Calculated properties

r²SCAN run on thallous hexafluorophosphate (TlPF6) [R-3m] finished: electron effective mass in the ab plane = 0.86 m₀, electron effective mass m_e* along the c direction = 1.0 m₀